{"formula": "Na2TcF7", "sg": "C2/c", "xc": "r²SCAN", "energy above the convex hull [meV/atom]": 0.0, "crystal binding energy relative to isolated atoms [eV per atom]": 4.09, "calculated density [g/cm³]": 3.57}
{"formula": "Sr2PtAu3Zn4", "sg": "P-4m2", "xc": "r²SCAN", "Re(ε) at 633 nm": -14, "ε_2 at 633 nm": 16}
{"formula": "Ir2CaSr", "sg": "Pmc2_1, orthorhombic", "xc": "r²SCAN", "formation energy from the elements [eV per atom]": -0.36}
{"formula": "RuFe2LaSr2O9", "sg": "P-3m1, trigonal", "xc": "GGA-PBEsol", "formation energy from the elements [eV per atom]": -2.16}
{"formula": "glassy Al2O3–SiO2–TeO2 (18.3 mol% Al2O3, 18.9 mol% SiO2, 62.7 mol% TeO2)", "xc": "r²SCAN", "remark": "a learned potential made the glass", "DC dielectric constant": 11.559}
{"formula": "OsMn2Si", "sg": "Pmmm, orthorhombic", "case": "(100) plane strained biaxially by +1.2%", "xc": "r²SCAN", "remark": "doubtful", "density of states within about 0.2 eV of the Fermi energy [states/eV per atom]": 0.374, "mean Fermi velocity ⟨v_F⟩ [10⁵ m/s]": 3.338, "spin polarization P close to the Fermi level [%]": 98.28, "largest local magnetic moment (spin contribution) [Bohr magnetons]": 3.400, "strain energy per atom [meV/atom]": 4.282, "mean biaxial stress (tension positive) [GPa]": 4.636}
{"formula": "CaYCuTeSe2", "sg": "Cmcm", "case": "Zr on Y's site, in the growth that favours it most", "xc": "r2SCAN+rVV10 with HSE06 band edges", "remark": "further charges may be stable", "defect formation energy at mid-gap [eV]": 0.84}
{"formula": "LaCaNaF6", "sg": "P3, trigonal", "case": "(0001)-plane biaxial strain: -3%, cell clamped out of plane", "xc": "HSE06+BSE", "remark": "doubtful", "electron–hole binding energy of the lowest direct excitonic state [eV]": 2.456, "first bright exciton energy E_X [eV]": 7.558, "refractive index n at 589 nm with electron-hole interaction": 1.568}
{"formula": "Sr5Bi2Te2S6", "sg": "P-3m1", "xc": "r2SCAN with spin–orbit coupling", "remark": "The undoped crystal's own electrons and holes change the coefficient by 10 μV/K or more up to 10¹⁸ per cm³ at 600 K and up to 10¹⁹ at 900 K, and the second set's often at heavier doping and lower temperature too. Those values, of which some even have their sign reversed, hang on the gap, and on giving electrons and holes the same relaxation time. r2SCAN usually makes a gap too narrow. HSE06 gives these bands a gap of 0.61 eV", "intrinsic thermopower at 300 K with a scattering rate proportional to the density of states [μV K⁻¹]": -726, "intrinsic thermopower at 600 K with a scattering rate proportional to the density of states [μV K⁻¹]": -405, "intrinsic thermopower at 900 K with a scattering rate proportional to the density of states [μV K⁻¹]": -280}
{"formula": "ThK2Ge2O6", "sg": "C2/m, monoclinic", "xc": "r²SCAN", "avg. Bader vol. (K) [Å³]": 19.9, "avg. Bader vol. (Th) [Å³]": 18.4, "avg. Bader vol. (Ge) [Å³]": 11.7, "avg. Bader vol. (O) [Å³]": 17.7}
{"formula": "RhAg3F6", "sg": "C2/m, monoclinic", "xc": "r²SCAN", "bulk-to-shear modulus ratio": 5.55, "longitudinal speed of sound [km s⁻¹]": 3.48, "sound velocity v_T (shear mode) [km s⁻¹]": 1.33, "v_m [km s⁻¹]": 1.50, "Θ_D [K]": 187, "minimum lattice thermal conductivity κ_min [W/mK]": 0.59}
{"formula": "In2SrCl4", "sg": "C2/m, monoclinic", "xc": "r2SCAN+rVV10 shifted to the HSE06 gap", "threshold energy for direct absorption of 1 per micrometer [eV]": 3.74, "calculated energy difference ΔE (absorption onset minus band gap) [eV]": 0.42, "threshold energy for direct absorption of 10 per micrometer [eV]": 4.17, "direct optical absorption coefficient α at λ = 589 nm [per μm]": 0.00, "photovoltaic efficiency limit of a 0.5 μm film from direct optical transitions [%]": 0.5}
{"formula": "TbAl2", "sg": "Fd-3m", "case": "(100) surface, ending in Tb over 2 Al and, on the other side, ending in 2 Al over Tb", "xc": "r²SCAN", "average surface energy [J/m^2]": 1.58, "mean surface stress (f_xx + f_yy)/2 (tension positive) [N/m]": 1.4}
{"formula": "Pt2AlSi2", "sg": "C2/m, monoclinic", "xc": "GGA-PBEsol", "formation energy from the elements [eV per atom]": -0.59}
{"formula": "Hg7InS6Cl5", "sg": "P-1", "measured": "Hg7InS6Cl5 (triclinic): band gap 2.54 eV", "xc": "HSE06", "calculated direct band gap [eV]": 2.53, "calculated energy gap including spin-orbit interaction [eV]": 2.51, "calculated direct band gap with SOC [eV]": 2.54}
{"formula": "Zn2Ca2Ba", "sg": "Cmmm, orthorhombic", "xc": "r²SCAN", "product of resistivity and electron mean free path along the least favourable axis [×10⁻¹⁶ Ω m²]": 33.4}
{"formula": "Ti2Nb5", "sg": "I4/mmm", "xc": "r²SCAN", "volume [Å³/atom]": 17.9}
{"formula": "Pd2FeV", "sg": "P4/mmm, tetragonal", "xc": "r²SCAN", "vanadium 3d density of states at the Fermi energy per eV per vanadium atom": 1.07, "iron 3d density of states at the Fermi energy per eV per iron atom": 0.54, "palladium 4d density of states at the Fermi energy per eV per palladium atom": 0.28}
{"formula": "ferroelectric orthorhombic HfO2", "case": "(Mg_Hf–Zr_Hf) defect complex", "xc": "HSE06", "metastable (-1/0) charge transition level above the VBM [eV]": 1.68, "metastable (-1/0) charge transition level below the CBM [eV]": 4.40, "metastable (-2/-1) charge transition level above the VBM [eV]": 1.08, "metastable (-2/-1) charge transition level below the CBM [eV]": 5.01}
{"formula": "PtIrNiTa", "sg": "I-4m2, tetragonal", "xc": "r²SCAN", "bare intraband plasma frequency ħω_p [eV]": 4.69, "minimum unscreened plasma energy over polarizations [eV]": 4.27, "lowest plasmon excitation energy [eV]": 15.72, "solar absorptivity of the opaque material [%]": 44, "visible light transmittance of a 10 nm film [%]": 20, "spectral width of the indefinite-permittivity range [eV]": 0.00}
{"formula": "PtMgO3", "sg": "R3c, rhombohedral", "case": "hole-type charge carriers", "xc": "HSE06 with spin–orbit coupling", "thermopower at 600 K for a doping level of 1e+18 cm⁻³ [μV K⁻¹]": 774, "thermopower at 600 K for a doping level of 1e+19 cm⁻³ [μV K⁻¹]": 575, "thermopower at 600 K for a doping level of 1e+20 cm⁻³ [μV K⁻¹]": 378, "thermopower at 600 K for a doping level of 1e+21 cm⁻³ [μV K⁻¹]": 185}
{"formula": "Sn3Ti4Hf2C3", "sg": "C2/c, monoclinic", "xc": "r²SCAN", "avg. Bader vol. (Hf) [Å³]": 13.4, "avg. Bader vol. (Ti) [Å³]": 10.0, "avg. Bader vol. (Sn) [Å³]": 26.5, "avg. Bader vol. (C) [Å³]": 14.1}
{"formula": "MgAl2(PO4)3", "sg": "Cc", "xc": "r²SCAN", "aluminum 3p density of states at the Fermi energy per eV per aluminum atom": 0.004, "phosphorus 3p density of states at the Fermi energy per eV per phosphorus atom": 0.005, "oxygen 2p density of states at the Fermi energy per eV per oxygen atom": 0.49}
{"formula": "Pd2Sr3P4", "sg": "C2/m, monoclinic", "xc": "r²SCAN", "perceptual lightness L*": 66, "CIELAB a*": 1, "color parameter b*": -3, "CIELAB chroma C*": 3}
{"formula": "InRhBa", "sg": "C2/m, monoclinic", "xc": "r²SCAN", "Re(ε) at 633 nm": -2.9, "ε_2 at 633 nm": 15}
{"formula": "Zn2AuTi", "sg": "F-43m, cubic", "case": "with the lattice vectors of TiPdZn2", "xc": "HSE06", "density of states within about 0.2 eV of the Fermi energy [states/eV per atom]": 0.370, "mean Fermi velocity ⟨v_F⟩ [10⁵ m/s]": 5.410}
{"formula": "LaSrKBr6", "sg": "P-31c, trigonal", "xc": "r2SCAN+rVV10", "volume [Å³/atom]": 38.7}
{"formula": "TiTaPd4", "sg": "P4/mmm", "xc": "r²SCAN", "⟨ε_2^inter⟩ (800–2500 nm)": 18}
{"formula": "Sr2SiGeN4", "sg": "I-4, tetragonal", "xc": "GGA-PBEsol", "conduction-band effective mass [m_e]": 0.32}
{"formula": "MoSSe monolayer (Se side down) contacted by Td-MoTe2", "xc": "r2SCAN+rVV10", "work of separation without relaxation [J/m^2]": 0.273, "interfacial separation d_int [angstrom]": 3.517, "WF of the contact [eV]": 4.639, "vacuum level with the sheet relative to that without it [eV]": 0.809}
{"formula": "GaTb4SbS9", "sg": "Aea2, orthorhombic", "measured": "band gap 2.44 eV (orthorhombic)", "xc": "GGA-PBE", "remark": "4f levels left out", "calculated energy band gap [eV]": 2.20}
{"formula": "amorphous Al72Sr28 oxide", "xc": "r2SCAN+rVV10", "remark": "a learned potential made the glass", "Cahill-Watson-Pohl minimum thermal conductivity at T = 300 K [W/mK]": 1.1, "high-T Cahill-Watson-Pohl minimum thermal conductivity [W/mK]": 1.2, "longitudinal sound speed c_L [km s⁻¹]": 6.01, "transverse sound velocity [km s⁻¹]": 3.27}